Simulation summary

crystal & symmetry & case & theory & result \\
\hline
Y$_{2}$PdAg & No. 225 & - & DFT-LDA & N(E) within ~0.2 eV of E$_{F}$ 0.722 states/eV per atom; average v$_{F}$ 4.994 10⁵ m/s \\
Sc$_{4}$Np$_{4}$O$_{11}$ & No. 6 & - & r2SCAN meta-GGA & hole effective mass m$_{h}$* at 14° to the [10$\bar{1}$] axis 0.55 m_e; hole effective mass m$_{h}$* at 12° to the [101] axis 1.4 m_e; m*$_{h}$,b 2.7 m_e \\
ordered K$_{0.5}$Na$_{0.5}$Ba$_{0.75}$Sr$_{0.25}$Ir$_{3}$Ge$_{3}$ (001) surface & No. 99 & - & r2SCAN meta-GGA & specific surface energy 0.15 J/m² \\
TiNb$_{2}$Ru & No. 216 & P = 9 GPa & DFT (PBEsol) & lowest optical-branch frequency at the BZ center (negative for an imaginary mode) 201.4 cm^-1 \\